{"compound": "ZnCuRbF₆", "space_group": "Imma", "method": "DFT (r2SCAN)", "E_hull [meV per atom]": 0.0, "crystal binding energy relative to isolated atoms [eV atom⁻¹]": 3.61, "ρ_calc [g/cm^3]": 4.15}